1. Hf3PtS3Se5 (#156): rVV10 unit cell volume 284.9 Å³, number of atoms in the cell 12
2. Ge2Te3 (#166): r2SCAN+D4 unit cell volume (hexagonal axes) 416.6 Å³, number of atoms in the cell 15
3. Cd2SeTe (#115): PBE+D3(BJ) unit cell volume 127.2 Å³, number of atoms in the cell 4
4. CeHf7O16 (#225): r2SCAN0 unit cell volume 1050 Å³, number of formula units Z 4, volume per atom 10.94 Å³
5. HfSn2 (#180): r2SCAN unit cell volume (9 atoms) 200.4 Å³
6. Ca2AgPt3 (#166): LDA unit cell volume (hexagonal axes, Z = 3) 328.8 Å³
7. BaSr2O3 (#164): PBEsol unit cell volume (Z = 1) 108.6 Å³
8. TlMgAlCl6 (#149): r2SCAN+rVV10 unit cell volume 239.1 Å³, number of atoms in the cell 9
9. CaNiOS (Cmc21): r2SCAN+rVV10 unit cell volume (16 atoms) 247.1 Å³
10. Fe2Co2PtNi3 (#25): EAM (force field) unit cell volume (8 atoms) 91.09 Å³
11. YPd4Cu2Si (R-3m): HSE06 unit cell volume (hexagonal axes, 24 atoms) 367.4 Å³
12. BaSrFeBiO6 (F-43m): PBEsol (remark: not the ground state) unit cell volume (Z = 4) 548.3 Å³
13. YZr2Ni2 (#139): r2SCAN unit cell volume (10 atoms) 199.9 Å³
14. Hf3ZrO (#221): TPSS unit cell volume (5 atoms) 90.42 Å³, volume per atom 18.08 Å³
15. Ba4SeTe3 (#65): LDA unit cell volume 625.6 Å³, number of formula units Z 2
16. Pb8Sn2S8TeSe (#38): HSE06 unit cell volume 1121 Å³, number of formula units Z 2, volume per atom 28.02 Å³
17. HoPtBi (#131): PBEsol unit cell volume 152.9 Å³, number of atoms in the cell 6
18. CsO2 (Immm): HSE06+D3 unit cell volume (Z = 2) 138.4 Å³
19. AuGeTe (#31): r2SCAN+D4 unit cell volume (Z = 2) 155.2 Å³
20. K3LaBi2S6 (#12): r2SCAN+rVV10 unit cell volume (24 atoms) 657.6 Å³
21. TlLa2VMo2O12 (#2): r2SCAN unit cell volume 540.0 Å³, number of formula units Z 2, volume per atom 15.00 Å³
22. SrYNO (#123): SevenNet-0 (machine-learned potential) unit cell volume (4 atoms) 63.67 Å³, volume per atom 15.92 Å³
23. CaSnBi2O8 (#71): PBEsol unit cell volume (48 atoms) 669.1 Å³
24. Ge9SnSi2 (#8): r2SCAN unit cell volume (Z = 2) 556.6 Å³